{"compound": "La2Ag2Zn3", "space_group": "C2/m, no. 12", "method": "r2SCAN", "remark": "metallic, and in good metals electrons carry most of the heat", "bulk over shear modulus": 3.13, "longitudinal sound speed [km/s]": 3.43, "transverse sound speed [km/s]": 1.62, "mean sound speed [km/s]": 1.83, "Debye temperature [K]": 194, "minimum lattice thermal conductivity [W/(m K)]": 0.47}